DFT results

At the r²SCAN level, MgAl2Si2 [P-3m1] shows a cell volume V (5 atoms) of 95.00 Å³.

At the HSE06 level, Ag$_{2}$BeGeS$_{4}$ [I$\bar{4}$, tetragonal] shows a cell volume V (16 atoms) of 317.6 Å³.